## SnHgCu2Te4 (space group I-42m, No. 121), Li_Hg defect, at the defect's most favorable μ limit
r²SCAN+rVV10 with HSE06 band edges results
defect formation enthalpy with the Fermi energy at midgap: 0.22 eV

## Co4Ag3YO12 (space group Im-3, No. 204)
r²SCAN+U results
electron effective mass for density of states calculations: 5.5 m_0
Nc at 300 K: 3.2e+20 cm⁻³
energy separation between the two lowest conduction bands: 0.00 eV
mh*: 11 m_0
DOS effective mass m*_DOS (holes): 20 m_0
VB effective density of states at 300 K: 2.3e+21 cm⁻³

## C20H24N2O14Rb2 (space group P-1, No. 2)
r²SCAN+rVV10 results
K/μ: 2.90
longitudinal speed of sound: 3.89 km/s
transverse speed of sound: 1.89 km/s
average elastic wave velocity vm: 2.12 km/s
ΘD: 297 K
minimum lattice thermal conductivity: 0.94 W m⁻¹ K⁻¹

## ZrIr2Ge (space group Cmcm, No. 63)
r2SCAN results
density of states at the Fermi level with spin-orbit coupling: 0.66 per eV per atom

## MoZnMg2O6 (space group R3, No. 146)
HSE06 results
high-frequency dielectric constant: 3.98
real part of the refractive index: 2.00
n_max − n_min: 0.142
reflectivity below the band gap: 0.110
optical polarizability: 13.0 Å³ per formula unit

## Zr3FeF15 (space group R-3c, No. 167)
r²SCAN+U results
VB effective density of states at 300 K: 1.3e+21 cm⁻³
energy separation to the next valence band of the same spin: 0.00 eV
energy distance to the opposite-spin VBM: 0.20 eV

## Mo4P3 (space group Pnma, No. 62)
r2SCAN results
L*: 78
CIELAB a*: 1
CIELAB b*: 1
chroma C*: 1

## C16H26Cu2N4O12 (space group P-1, No. 2), (10-1)-oriented surface, top layer H (out of CH3O2), then H (out of H2O), CH (out of CH2O), H, C, H, 2 H, H, O, HO (out of CH2O), C, HO (out of H2O), C3N, CH2O2 (out of CH3O2) and O
r²SCAN+rVV10 results
calculated surface band gap: 1.30 eV